First-principles data

tetragonal YB<sub>2</sub>C<sub>2</sub> (#140); r²SCAN; mean Bader basin volume (Y): 13.6 Å³; mean Bader basin volume (B): 3.7 Å³; mean Bader basin volume (C): 15.1 Å³
monoclinic Eu<sub>2</sub>Mg<sub>3</sub>H<sub>10</sub> (#12); r²SCAN; mean Bader basin volume (Eu): 19.9 Å³; mean Bader basin volume (Mg): 5.6 Å³; mean Bader basin volume (H): 10.9 Å³
BiCuMo2O8 (P1); r²SCAN; mean Bader basin volume (Bi): 17.4 Å³; mean Bader basin volume (Cu): 13.3 Å³; mean Bader basin volume (Mo): 9.1 Å³; mean Bader basin volume (O): 13.6 Å³
Ba2IrAuZn6 (Fm-3m); r²SCAN; mean Bader basin volume (Ba): 28.6 Å³; mean Bader basin volume (Ir): 26.5 Å³; mean Bader basin volume (Au): 27.5 Å³; mean Bader basin volume (Zn): 20.8 Å³
Ni2TeSe (Amm2); r²SCAN; mean Bader basin volume (Ni): 12.6 Å³; mean Bader basin volume (Te): 24.8 Å³; mean Bader basin volume (Se): 21.8 Å³
tetragonal Nb<sub>5</sub>B<sub>2</sub>P (#140); r²SCAN; mean Bader basin volume (Nb): 14.2 Å³; mean Bader basin volume (B): 11.1 Å³; mean Bader basin volume (P): 17.9 Å³
orthorhombic MgTeO<sub>4</sub> (#60); r²SCAN; mean Bader basin volume (Mg): 4.9 Å³; mean Bader basin volume (Te): 8.6 Å³; mean Bader basin volume (O): 13.7 Å³
Ba2Cd2O2SeS (P3m1); r²SCAN+rVV10; mean Bader basin volume (Ba): 26.5 Å³; mean Bader basin volume (Cd): 20.6 Å³; mean Bader basin volume (O): 18.1 Å³; mean Bader basin volume (Se): 33.4 Å³; mean Bader basin volume (S): 30.0 Å³
cubic ScPdAgZn (#216); r²SCAN; mean Bader basin volume (Sc): 10.5 Å³; mean Bader basin volume (Pd): 21.4 Å³; mean Bader basin volume (Ag): 20.0 Å³; mean Bader basin volume (Zn): 14.4 Å³
monoclinic Pd<sub>8</sub>SnP<sub>2</sub> (#12); r²SCAN; mean Bader basin volume (Pd): 16.0 Å³; mean Bader basin volume (Sn): 16.5 Å³; mean Bader basin volume (P): 12.1 Å³
monoclinic Pb<sub>2</sub>MgPuO<sub>6</sub> (#14); r²SCAN+U; mean Bader basin volume (Pb): 20.5 Å³; mean Bader basin volume (Mg): 4.8 Å³; mean Bader basin volume (Pu): 13.5 Å³; mean Bader basin volume (O): 13.6 Å³
Mg3MnNi2 (Fd-3m); r²SCAN; mean Bader basin volume (Mg): 7.8 Å³; mean Bader basin volume (Mn): 15.8 Å³; mean Bader basin volume (Ni): 27.5 Å³
SrZn5 (Pnma); r²SCAN; mean Bader basin volume (Sr): 20.4 Å³; mean Bader basin volume (Zn): 18.4 Å³
monoclinic RhSbTe (#14); r²SCAN; mean Bader basin volume (Rh): 18.8 Å³; mean Bader basin volume (Sb): 23.6 Å³; mean Bader basin volume (Te): 27.1 Å³
monoclinic C<sub>12</sub>H<sub>8</sub>CuN<sub>10</sub> (#14); r²SCAN+rVV10; mean Bader basin volume (Cu): 9.1 Å³; mean Bader basin volume (C): 9.1 Å³; mean Bader basin volume (N): 17.2 Å³; mean Bader basin volume (H): 6.1 Å³
triclinic C<sub>6</sub>H<sub>9</sub>ClN<sub>2</sub>O<sub>6</sub>P<sub>2</sub> (#2); r²SCAN+rVV10; mean Bader basin volume (C): 9.7 Å³; mean Bader basin volume (H): 3.5 Å³; mean Bader basin volume (P): 3.5 Å³; mean Bader basin volume (O): 17.7 Å³; mean Bader basin volume (N): 12.8 Å³; mean Bader basin volume (Cl): 26.8 Å³
tetragonal La<sub>2</sub>CoNi<sub>3</sub>P<sub>4</sub> (#115); r²SCAN; mean Bader basin volume (La): 19.1 Å³; mean Bader basin volume (Co): 12.2 Å³; mean Bader basin volume (Ni): 12.0 Å³; mean Bader basin volume (P): 17.0 Å³
orthorhombic Ba<sub>2</sub>Zn<sub>5</sub>Sn<sub>3</sub> (#72); r²SCAN; mean Bader basin volume (Ba): 27.2 Å³; mean Bader basin volume (Zn): 19.9 Å³; mean Bader basin volume (Sn): 30.5 Å³
orthorhombic Ba<sub>2</sub>CuTaS<sub>5</sub> (#36); r²SCAN; mean Bader basin volume (Ba): 25.6 Å³; mean Bader basin volume (Cu): 13.2 Å³; mean Bader basin volume (Ta): 12.7 Å³; mean Bader basin volume (S): 27.8 Å³
FeIn2Te4 (I-42m); r²SCAN+rVV10; mean Bader basin volume (Fe): 16.8 Å³; mean Bader basin volume (In): 24.5 Å³; mean Bader basin volume (Te): 42.6 Å³
trigonal AcInTeO<sub>6</sub> (#163); r²SCAN; mean Bader basin volume (In): 11.8 Å³; mean Bader basin volume (Ac): 23.0 Å³; mean Bader basin volume (Te): 8.5 Å³; mean Bader basin volume (O): 15.4 Å³
Th3Pd4 (R-3); r²SCAN; mean Bader basin volume (Th): 22.5 Å³; mean Bader basin volume (Pd): 23.0 Å³
Y2Cu5Zn5 (Pmmm); r²SCAN; mean Bader basin volume (Y): 16.0 Å³; mean Bader basin volume (Cu): 15.8 Å³; mean Bader basin volume (Zn): 15.1 Å³
monoclinic C<sub>4</sub>H<sub>18</sub>B<sub>12</sub> (#15); r²SCAN+rVV10; mean Bader basin volume (C): 10.3 Å³; mean Bader basin volume (H): 9.7 Å³; mean Bader basin volume (B): 5.6 Å³